First-principles data

According to GGA-PBEsol, Na₂HgSiS₂Se₂ (C2, #5) has a cell volume (16 atoms) of 371.3 Å³.
At the r²SCAN level, ScMgIr4Ga2 (P4/mmm) shows a conventional cell volume (Z = 1) of 116.2 Å³ and a volume per atom of 14.52 Å³.